Computed values

Er2Rh3Si (space group R-3m) was studied in DFT-r2SCAN, where its bulk modulus equals 160 GPa.

Within DFT-r2SCAN, Sr2Ir3O9 (space group I23) is found to have a bulk modulus of 102 GPa.

Within DFT-r2SCAN, In2W2Mo3O10 (space group P-1) is found to have a bulk modulus of 66 GPa.

Within DFT-r2SCAN, ZrCuIn (space group P63mc) is found to have a bulk modulus of 108 GPa.